Computed values

When rhombohedral AlSc2YO6 (R3) is calculated with r²SCAN, the formation energy is -3.57 eV/atom.
We ran HSE on phenacite-type Zn2GeO4 and found that its lattice thermal conductivity along a at 300 K by the Boltzmann equation in HSE06 is 5.23 W/(m K), its lattice thermal conductivity along b at 300 K by the Boltzmann equation in HSE06 is 5.23 W/(m K), its lattice thermal conductivity along c at 300 K by the Boltzmann equation in HSE06 is 10.09 W/(m K), its free path beyond which half of the heat is carried at 300 K by the Boltzmann equation in HSE06 is 65.8 nm, its mean lattice thermal conductivity with one isotope of each element at 300 K by the Boltzmann equation in HSE06 is 6.95 W/(m K) and its share of the heat-carrying phonons' scattering that is by four-phonon collisions at 300 K by the Boltzmann equation in HSE06 is 9.5 %.
We ran r²SCAN with HSE06 band edges on antisite La on the Ga sublattice in orthorhombic GaLa3O6 (Cmc21) (in the growth environment that most promotes this defect) and found that its formation energy with Fermi level at valence band top (charge 0) is 1.45 eV, its formation energy with Fermi level at valence band top (charge -1) is 6.43 eV, its formation energy with Fermi level at valence band top (charge -2) is 10.47 eV, its formation energy with Fermi level at valence band top (charge -3) is 15.41 eV and its formation energy with Fermi level at valence band top (charge -4) is 19.68 eV.
When a tetragonal ZnHgTe2(100) slab (P-4m2) (ZnTe-terminated, with HgTe beneath, from the bulk band edges) is calculated with r²SCAN+rVV10, the surface electron affinity is 4.56 eV.